Simulation summary

[r2SCAN] Nb14SnSb (Cmmm): first-neighbor distance r(Nb–Nb) = 2.82 Å, minimum niobium–antimony bond distance d_min = 2.87 Å, minimum niobium–tin bond distance d_min = 2.87 Å
[r2SCAN] LaNiCuAl5 (Imm2): minimum nickel–aluminum bond distance d_min = 2.28 Å, minimum copper–aluminum bond distance d_min = 2.35 Å, minimum lanthanum–copper bond distance d_min = 3.21 Å
[r2SCAN] Pt2ZnGa2 (P-3m1): minimum platinum–gallium bond distance d_min = 2.49 Å, minimum platinum–zinc bond distance d_min = 2.60 Å
[r2SCAN+rVV10] C4H4Li2O6 (C2221): minimum hydrogen–oxygen bond distance d_min = 0.99 Å, minimum hydrogen–carbon bond distance d_min = 1.10 Å, minimum carbon–oxygen bond distance d_min = 1.26 Å, minimum lithium–oxygen bond distance d_min = 1.90 Å
[r2SCAN] HfAgZn11 (C2/m): first-neighbor distance r(Zn–Zn) = 2.50 Å, minimum silver–zinc bond distance d_min = 2.58 Å, minimum hafnium–zinc bond distance d_min = 3.04 Å
[r2SCAN] Sr3Au4In2Ga2 (P-3m1): minimum gold–gallium bond distance d_min = 2.67 Å, minimum gold–indium bond distance d_min = 2.78 Å, minimum strontium–gold bond distance d_min = 3.22 Å
[r2SCAN+rVV10] C16H11Cl2NOS (P-1): minimum hydrogen–nitrogen bond distance d_min = 1.03 Å, minimum carbon–hydrogen bond distance d_min = 1.08 Å, minimum carbon–oxygen bond distance d_min = 1.24 Å, first-neighbor distance r(C–C) = 1.34 Å, minimum carbon–chlorine bond distance d_min = 1.73 Å, minimum carbon–sulfur bond distance d_min = 1.75 Å
[r2SCAN+rVV10] RaB2H6 (R3m): minimum boron–hydrogen bond distance d_min = 1.23 Å, minimum radium–hydrogen bond distance d_min = 2.84 Å
[r2SCAN] Ba3PdAu3 (Imm2): minimum palladium–gold bond distance d_min = 2.71 Å, first-neighbor distance r(Au–Au) = 2.95 Å, minimum barium–palladium bond distance d_min = 3.19 Å, minimum barium–gold bond distance d_min = 3.32 Å
[r2SCAN] SrSmAlO4 (I4mm): minimum aluminum–oxygen bond distance d_min = 1.86 Å, minimum samarium–oxygen bond distance d_min = 2.37 Å, minimum strontium–oxygen bond distance d_min = 2.39 Å
[r2SCAN] LaPd (Cmcm): first-neighbor distance r(Pd–Pd) = 3.03 Å, minimum lanthanum–palladium bond distance d_min = 3.08 Å
[r2SCAN] MgNiPd2 (P4/mmm): minimum magnesium–palladium bond distance d_min = 2.63 Å, minimum nickel–palladium bond distance d_min = 2.63 Å
[r2SCAN] Cu3InS4 (Pmn2_1): minimum copper–sulfur bond distance d_min = 2.25 Å, minimum indium–sulfur bond distance d_min = 2.48 Å
[r2SCAN+U] LiSr2PuO6 (P2_1/c): minimum plutonium–oxygen bond distance d_min = 1.99 Å, minimum lithium–oxygen bond distance d_min = 2.14 Å, minimum strontium–oxygen bond distance d_min = 2.52 Å
[r2SCAN+rVV10] Na2USnSe4 (P2/m): minimum uranium–selenium bond distance d_min = 2.79 Å, minimum tin–selenium bond distance d_min = 2.96 Å, minimum sodium–selenium bond distance d_min = 2.98 Å
[r2SCAN] EuMg2 (P63/mmc): first-neighbor distance r(Mg–Mg) = 3.13 Å, minimum europium–magnesium bond distance d_min = 3.64 Å
[r2SCAN] Sc7Fe2Te2 (Imm2): minimum scandium–iron bond distance d_min = 2.63 Å, minimum scandium–tellurium bond distance d_min = 2.94 Å
[r2SCAN+rVV10] Be2NpI8 (C2/m): minimum beryllium–iodine bond distance d_min = 2.31 Å, minimum neptunium–iodine bond distance d_min = 2.99 Å
[r2SCAN+rVV10] C9H11N3O2S (P-1): minimum carbon–sulfur bond distance d_min = 1.70 Å
[r2SCAN+rVV10] CsRb2Br3 (Immm): minimum rubidium–bromine bond distance d_min = 3.41 Å, minimum cesium–bromine bond distance d_min = 3.50 Å
[r2SCAN] TiMnIr2 (P4/mmm): minimum manganese–iridium bond distance d_min = 2.67 Å, minimum titanium–iridium bond distance d_min = 2.67 Å
[r2SCAN+rVV10] P4S3I2 (I-42d): minimum phosphorus–sulfur bond distance d_min = 2.10 Å, minimum phosphorus–iodine bond distance d_min = 2.48 Å
[r2SCAN] GdSb2O4I (P4/mmm): minimum antimony–oxygen bond distance d_min = 2.17 Å, minimum gadolinium–oxygen bond distance d_min = 2.40 Å, minimum antimony–iodine bond distance d_min = 3.58 Å
[r2SCAN+rVV10] Sc3AsTe3 (P6_3/m): minimum scandium–arsenic bond distance d_min = 2.80 Å, minimum scandium–tellurium bond distance d_min = 2.87 Å
[r2SCAN] TiVPt2 (P4/mmm): minimum titanium–platinum bond distance d_min = 2.76 Å, minimum vanadium–platinum bond distance d_min = 2.76 Å
[r2SCAN] Ag3CuS2 (I4_1/amd): minimum copper–sulfur bond distance d_min = 2.16 Å, minimum silver–sulfur bond distance d_min = 2.57 Å
[r2SCAN] ScZrAu2Zn2 (P-3m1): minimum gold–zinc bond distance d_min = 2.60 Å, minimum zirconium–gold bond distance d_min = 3.00 Å, minimum scandium–zinc bond distance d_min = 3.01 Å
[r2SCAN+rVV10] InGaGeF6 (P3m1): minimum gallium–fluorine bond distance d_min = 1.84 Å, minimum germanium–fluorine bond distance d_min = 1.96 Å, minimum indium–fluorine bond distance d_min = 2.38 Å
[r2SCAN+rVV10] KAuBr4 (P2_1/c): minimum gold–bromine bond distance d_min = 2.45 Å, minimum potassium–bromine bond distance d_min = 3.30 Å
[r2SCAN] Hf2RhGe2 (C2/m): minimum rhodium–germanium bond distance d_min = 2.40 Å, minimum hafnium–germanium bond distance d_min = 2.72 Å
[r2SCAN+U+rVV10] CsVSbI6 (P312): minimum vanadium–iodine bond distance d_min = 2.87 Å, minimum antimony–iodine bond distance d_min = 3.02 Å, minimum cesium–iodine bond distance d_min = 3.77 Å
[r2SCAN+U+rVV10] KMnFe2Br8 (P1): minimum iron–bromine bond distance d_min = 2.32 Å, minimum manganese–bromine bond distance d_min = 2.58 Å, minimum potassium–bromine bond distance d_min = 3.22 Å